Computed values

Q: What does r²SCAN give for the (111) face of nickel rhodium arsenide NiRhAs (P4/nmm, no. 129) (remark: on (111), C next to Rh, O to Ni)?
A: The kinetic barrier to dissociation of surface-bound CO2 with the r2SCAN meta-GGA is 1.14 eV, the CO2 dissociation barrier starting from the gas-phase molecule at the r2SCAN level is 1.023 eV and the r2SCAN TS energy for CO2 dissociation relative to the gas-phase molecule and clean surface is 1.02 eV.